SeTeZr [C2/m], +1.6% [100] uniaxial strain, lateral dimensions fixed by LDA => D(E) averaged from about 0.2 eV below to about 0.2 eV above EF 0.169 states/eV per atom
w-InN by r2SCAN => average linear thermal expansion coefficient at 200 K 2.5 ppm/K, average linear thermal expansion coefficient at 300 K 3.9 ppm/K, average linear thermal expansion coefficient at 400 K 4.6 ppm/K, average linear thermal expansion coefficient at 500 K 5.0 ppm/K, average linear thermal expansion coefficient at 700 K 5.4 ppm/K, average linear thermal expansion coefficient at 1000 K 5.6 ppm/K [experiment: linear thermal expansion coefficient = 3.8 10⁻⁶/K (wurtzite, 298 K)]
O₄STe [C2/c] by r2SCAN+rVV10 => pressure derivative of the band gap 10.8 meV/GPa, calculated dE_g/d ln V -0.12 eV, calculated aV (lowest direct gap) -0.40 eV, bulk modulus 11.5 GPa
AuRuTa₂ [P4/mmm] by r2SCAN => crystallographic density Dx 16.35 g cm⁻³, decomposition energy ΔEd (compound minus competing phases) 59 meV per atom, E_coh per atom 6.64 eV atom⁻¹, DOS at the Fermi level 0.71 per eV per atom